Crystal; Space group; Theory; Unit cell volume [Å³]; Number of formula units Z
WSc2; I4/mcm, no. 140; r2SCAN meta-GGA; 258.2; 4